First-principles data

Cu₂MgF₆ [No. 58]
functional: r²SCAN
volume: 11.8 Å³ per atom

AgMg₄Zn [No. 65]
functional: rVV10
volume: 19.8 Å³ per atom